{"compound": "Al2GeTe", "space_group": "I-42d, #122", "method": "r2SCAN+rVV10", "vibrational contribution to the entropy at 50 K [J/(mol K)]": 15.2, "vibrational contribution to the entropy at 100 K [J/(mol K)]": 43.6, "vibrational contribution to the entropy at 200 K [J/(mol K)]": 91.2, "vibrational contribution to the entropy at 298 K [J/(mol K)]": 125.6, "vibrational contribution to the entropy at 600 K [J/(mol K)]": 191.6, "vibrational contribution to the entropy at 1000 K [J/(mol K)]": 241.6}
{"compound": "IrCo2GeSi2", "space_group": "Amm2, #38", "method": "PBEsol+DMFT", "coefficient of the T-linear term in the electronic heat capacity [mJ/(mol K²)]": 12.384}
{"compound": "ScMgZr2 intermetallic", "space_group": "P4mm, #99", "method": "r²SCAN", "convex hull distance ΔE_hull [meV per atom]": 45, "cohesive energy [eV/atom]": 4.27, "density of states at the Fermi level [per eV per atom]": 1.11, "bare Sommerfeld coefficient [mJ/(mol K²)]": 10.44, "D_calc [g/cm³]": 4.48}
{"compound": "TaAu3", "space_group": "Pmmn", "method": "r²SCAN", "convex hull distance ΔE_hull [meV per atom]": 60, "cohesive energy [eV/atom]": 4.57, "density of states at the Fermi level [per eV per atom]": 0.32, "bare Sommerfeld coefficient [mJ/(mol K²)]": 3.00, "D_calc [g/cm³]": 18.58, "ΔHf (incl. SOC) [eV/atom]": -0.049}
{"compound": "Pd4In3Ga intermetallic", "space_group": "P4/mmm, #123", "method": "r²SCAN", "convex hull distance ΔE_hull [meV per atom]": 37, "cohesive energy [eV/atom]": 3.86, "density of states at the Fermi level [per eV per atom]": 0.34, "bare Sommerfeld coefficient [mJ/(mol K²)]": 6.48, "D_calc [g/cm³]": 10.43}
{"compound": "barium platinum silicide Ba2PtSi", "space_group": "Amm2, #38", "method": "r²SCAN", "convex hull distance ΔE_hull [meV per atom]": 79, "cohesive energy [eV/atom]": 4.36, "density of states at the Fermi level [per eV per atom]": 0.48, "bare Sommerfeld coefficient [mJ/(mol K²)]": 4.52, "D_calc [g/cm³]": 6.58, "ΔHf (incl. SOC) [eV/atom]": -0.741}
{"compound": "Y3CoAl3Si2", "space_group": "P-62m", "system": "+4.5% shear strain between [0001] and [1-100]", "method": "PBEsol+DMFT", "coefficient of the T-linear term in the electronic heat capacity [mJ/(mol K²)]": 7.281}
{"compound": "BaMgAg2Ga intermetallic", "space_group": "Imm2, #44", "method": "r²SCAN", "convex hull distance ΔE_hull [meV per atom]": 92, "cohesive energy [eV/atom]": 2.72, "density of states at the Fermi level [per eV per atom]": 0.55, "bare Sommerfeld coefficient [mJ/(mol K²)]": 6.45, "D_calc [g/cm³]": 5.97}
{"compound": "barium strontium copper phosphide BaSrCu2P2", "space_group": "P-3m1, #164", "method": "r²SCAN", "convex hull distance ΔE_hull [meV per atom]": 2, "cohesive energy [eV/atom]": 3.99, "density of states at the Fermi level [per eV per atom]": 0.12, "bare Sommerfeld coefficient [mJ/(mol K²)]": 1.68, "D_calc [g/cm³]": 5.21}
{"compound": "Sc5SiO5", "space_group": "C2/m", "method": "r²SCAN", "convex hull distance ΔE_hull [meV per atom]": 429, "cohesive energy [eV/atom]": 6.24, "density of states at the Fermi level [per eV per atom]": 0.18, "bare Sommerfeld coefficient [mJ/(mol K²)]": 4.6, "D_calc [g/cm³]": 3.50}
{"compound": "Ag2GeS3", "space_group": "Cmc21", "method": "r2SCAN+rVV10, harmonic", "maximum phonon frequency (r2SCAN) [cm^-1]": 447, "lattice vibrational entropy (r2SCAN, T = 298 K) [J/(mol K)]": 229.2, "frequency of the most unstable phonon mode from r2SCAN (negative, or 0 if all modes are stable) [cm^-1]": 0, "mean vibration frequency of silver atoms with the r²SCAN meta-GGA [cm^-1]": 66, "r²SCAN average force constant of silver [N/m]": 47, "expt.": "standard entropy 239.1 J/(mol K) (298 K, EMF)"}
{"compound": "Sr3Zn4Ga2 intermetallic", "space_group": "C2/m, #12", "method": "r²SCAN", "convex hull distance ΔE_hull [meV per atom]": 56, "cohesive energy [eV/atom]": 2.19, "density of states at the Fermi level [per eV per atom]": 0.47, "bare Sommerfeld coefficient [mJ/(mol K²)]": 9.90, "D_calc [g/cm³]": 5.07}
{"compound": "BaIrRhCu intermetallic", "space_group": "R3m, #160", "method": "PBEsol+DMFT", "coefficient of the T-linear term in the electronic heat capacity [mJ/(mol K²)]": 15.768}
{"compound": "AgCuCdSiTe4", "space_group": "I-4, #82", "method": "r2SCAN+rVV10", "vibrational contribution to the entropy at 50 K [J/(mol K)]": 68.0, "vibrational contribution to the entropy at 100 K [J/(mol K)]": 151.2, "vibrational contribution to the entropy at 200 K [J/(mol K)]": 266.4, "vibrational contribution to the entropy at 298 K [J/(mol K)]": 340.8, "vibrational contribution to the entropy at 600 K [J/(mol K)]": 476.8, "vibrational contribution to the entropy at 1000 K [J/(mol K)]": 577.6}
{"compound": "CaAgAsO4", "space_group": "Cmcm", "method": "r²SCAN", "vibrational contribution to the entropy at 50 K [J/(mol K)]": 20.3, "vibrational contribution to the entropy at 100 K [J/(mol K)]": 56.0, "vibrational contribution to the entropy at 200 K [J/(mol K)]": 120.4, "vibrational contribution to the entropy at 298 K [J/(mol K)]": 170.8, "vibrational contribution to the entropy at 600 K [J/(mol K)]": 275.8, "vibrational contribution to the entropy at 1000 K [J/(mol K)]": 360.5}
{"compound": "MgGaBi2 intermetallic", "space_group": "P4/mmm, #123", "method": "r2SCAN+rVV10", "convex hull distance ΔE_hull [meV per atom]": 204, "cohesive energy [eV/atom]": 2.41, "density of states at the Fermi level [per eV per atom]": 0.54, "bare Sommerfeld coefficient [mJ/(mol K²)]": 5.12, "D_calc [g/cm³]": 8.24, "ΔHf (incl. SOC) [eV/atom]": 0.080}
{"compound": "a-Zr0.4La0.38Ba0.15Ge0.07O1.66", "method": "r2SCAN+rVV10", "remark": "a learned potential made the glass", "vibrational entropy at 300 K [k_B per atom]": 2.83, "zero-point vibrational energy [meV per atom]": 58.0}
{"compound": "HfTa2Co9 intermetallic", "space_group": "R-3m, #166", "method": "r²SCAN", "convex hull distance ΔE_hull [meV per atom]": 63, "cohesive energy [eV/atom]": 5.49, "density of states at the Fermi level [per eV per atom]": 1.15, "bare Sommerfeld coefficient [mJ/(mol K²)]": 32.6, "D_calc [g/cm³]": 11.67, "ΔHf (incl. SOC) [eV/atom]": -0.094}
{"compound": "thulium bismuth oxide Tm6BiO12", "space_group": "R-3, #148", "method": "r²SCAN", "convex hull distance ΔE_hull [meV per atom]": 15, "density of states at the Fermi level [per eV per atom]": 0.42, "bare Sommerfeld coefficient [mJ/(mol K²)]": 18.6, "D_calc [g/cm³]": 9.36, "net magnetisation without the 4f contribution [μB per formula unit]": 1, "ΔHf (incl. SOC) [eV/atom]": -3.317}
{"compound": "calcium beryllium selenide CaBeSe2", "space_group": "Cm, #8", "method": "r²SCAN", "softest optical mode frequency at q = 0 (negative if unstable) [cm^-1]": 57.93, "mean coefficient of linear thermal expansion at T = 300 K [10⁻⁶/K]": 12.59, "Grüneisen constant γ at 300 K": 1.129, "constant-pressure heat capacity at 300 K [J/(mol K)]": 90.36, "S_298.15 [J/(mol K)]": 126.08}
{"compound": "Gd6C3Cl5", "space_group": "C2/m, #12", "method": "r²SCAN", "convex hull distance ΔE_hull [meV per atom]": 0.0, "cohesive energy [eV/atom]": 5.43, "density of states at the Fermi level [per eV per atom]": 0.11, "bare Sommerfeld coefficient [mJ/(mol K²)]": 3.5, "D_calc [g/cm³]": 6.20}
{"compound": "Fe2Rh3", "space_group": "P-3m1", "method": "r²SCAN", "convex hull distance ΔE_hull [meV per atom]": 126, "cohesive energy [eV/atom]": 5.19, "density of states at the Fermi level [per eV per atom]": 0.79, "bare Sommerfeld coefficient [mJ/(mol K²)]": 9.30, "D_calc [g/cm³]": 10.3}
{"compound": "VGaFe2 intermetallic", "space_group": "P4/mmm, #123", "method": "PBEsol+DMFT", "coefficient of the T-linear term in the electronic heat capacity [mJ/(mol K²)]": 2.680}
{"compound": "CoNi4Cu3 intermetallic", "space_group": "P2/m, #10", "system": "+1% (001) biaxial strain", "method": "PBEsol+DMFT", "coefficient of the T-linear term in the electronic heat capacity [mJ/(mol K²)]": 106.16}